| formula | space group | system | functional | remark | result | lab value |
|---|---|---|---|---|---|---|
| hexagonal TiRh3 | P6_3/mmc, hexagonal | - | r2SCAN | - | unit-cell parameter a 5.461 Å; length of lattice vector c 4.333 Å | - |
| hexagonal LiYbSe2 | P6_3/mmc, hexagonal | - | r2SCAN | - | D(E_F) with spin-orbit interaction 0.65 per eV per atom | - |
| gadolinite (Y2Be2FeSi2O10) | - | at 300 kelvin | r2SCAN+U | - | a-axis κ_ph within one 100 nm crystallite 4.3 W/m·K; lattice thermal conductivity along the b axis within a single 100 nm grain 4.0 W/m·K; lattice contribution to the thermal conductivity along c within one grain of size 100 nm 4.6 W/m·K | - |
| trigonal Cs2ZrF6 | P-3m1, trigonal | - | diffusion Monte Carlo on cohesion (with LDA's fixed nodes, against r2SCAN) | - | DMC correction to the cohesive energy 0.02 eV per atom | - |
| orthorhombic BiRh2O5 | Cmcm, orthorhombic | - | r2SCAN | - | ΔH_f -1.00 eV per atom | - |
| chalcopyrite CuGaS2 | - | at 300 kelvin | r2SCAN | - | cubic-to-harmonic force ratio in percent at classical thermal displacements 21; % of heat-carrying phonon scattering from 4ph processes 13; coherences' conductivity κ_C as a percentage of total lattice thermal conductivity 2 | - |
| monoclinic Ag2Ga2Te3S | C2, monoclinic | - | r2SCAN | signs depend on the cell's orientation | NLO coefficient d14 73.0 pm/V; NLO coefficient d16 -66.6 pm/V; NLO coefficient d23 66.2 pm/V; NLO coefficient d22 10.7 pm/V | - |
| hexagonal LaNbSi3 | P6_3/mmc, hexagonal | - | r2SCAN | - | reflectivity (450 nm) 49 %; reflectivity (550 nm) 49 %; reflectivity (633 nm) 50 %; reflectivity (650 nm) 50 % | - |
| monoclinic PtAu2F8 | P2_1/c, monoclinic | - | HSE06 | - | max abs(m) in Au atomic spheres 0.55 Bohr magnetons; max abs(m) in F atomic spheres 0.13 Bohr magnetons | - |
| LaYSc2S4 | P2/m | - | r2SCAN | - | V_zz at the La nucleus -3.12 ×10²¹ V/m²; asymmetry parameter η of the La EFG tensor 0.68; La quadrupolar coupling constant C_Q (absolute value) 15.5 MHz; max. NQR freq. (La) 3.17 MHz; V_zz at the Y nucleus -1.27 ×10²¹ V/m²; asymmetry parameter η of the Y EFG tensor 0.09 | - |
| monoclinic SnPTe3 | Pc, monoclinic | - | r2SCAN+rVV10 | - | formation energy relative to the convex hull 75 meV/atom; cohesion energy 2.95 eV per atom; density 5.62 g/cm^3; formation energy E_f calculated with spin–orbit coupling (SOC) -0.037 eV per atom | SnPTe3 (phase not stated): density = 6.18 g/cm³ |
| rhombohedral CuFe2Rh3S8 | R3m, rhombohedral | - | HSE06 | - | computed bandgap 0.73 eV | - |
| monoclinic Hf2Ta3Ge4 | P2_1/c, monoclinic | - | r2SCAN | - | minimum Ge–Ge interatomic distance 2.57 Å; d_NN(Ta–Ge) 2.57 Å; d_NN(Hf–Ge) 2.75 Å | - |
| triclinic C7H5Br2NO2 | P-1, triclinic | uniaxial strain ∥ [001]: -3% | MN12-SX | - | computed bandgap 3.74 eV | - |
| Mg5Zn | R32 | neutral Zn vacancy, 48-atom cell, Zn-rich | HSE06 | doubtful: it includes the strain energy of another functional's geometry | energy of formation 0.92 eV | - |
| hexagonal ZrMn6Ge6 | P6/mmm, hexagonal | isolated Sb impurity | r2SCAN | it replaces Ge; with a chemical potential of 0.0 eV for the replaced atom | solution energy relative to the elemental solute 0.30 eV | - |
| monoclinic CaTiP2O6 | P2_1, monoclinic | - | r2SCAN+U | - | ΔH_f -2.79 eV per atom | - |
| a-LaAlO3 | - | Nb_Al, ⟨…⟩ over sites | HSE06 | this method missed its lab check; a learned potential made the glass; only 2 of 6 sites gave a value | vertical (Franck–Condon) +1 → 0 transition level above the VBM 5.12 eV; E_c − E_vert(+1→0) 0.22 eV; vertical (Franck–Condon) 0 → -1 transition level above the VBM 5.48 eV; E_c − E_vert(0→-1) -0.23 eV | - |
| orthorhombic Y2GaSi3 | Imm2, orthorhombic | - | r2SCAN | - | minimum Si–Si interatomic distance 2.30 Å; d_NN(Ga–Si) 2.34 Å; d_NN(Y–Si) 2.98 Å | - |
| hexagonal Y2Co3Ru3Ni4 | P6/mmm, hexagonal | superlattice with 1/1 periodicity | PBEsol+DMFT | - | largest persistent d-electron local moment in the paramagnet 0.824 Bohr magnetons; instantaneous d-shell moment (maximum over sites) 1.622 Bohr magnetons; quasiparticle mass renormalisation 1.968 | - |
| monoclinic Na3Sc2InSe6 | C2/m, monoclinic | - | r2SCAN | - | effective electron mass at 2° to the a direction 0.49 m_e; electron effective mass along b 0.50 m_e; m_e* at 2° from the ab-plane normal 6.5 m_e | - |
| P-31m BaSb2O6(11-20) on Pnnm FeSe2(001) | - | - | r2SCAN+rVV10 | - | interfacial work of separation 1.38 J/m^2; minimum atom–atom distance between film and substrate 1.85 Å; interfacial dipole -0.343 eV | - |
| tetragonal Cu2Ag | I4/mmm, tetragonal | - | rMS-RPBEl | - | volume 13.4 Å³ per atom | - |
| monoclinic C8H8S4 | P2_1/c, monoclinic | - | r2SCAN+rVV10 | - | volume 11.7 Å³ per atom | - |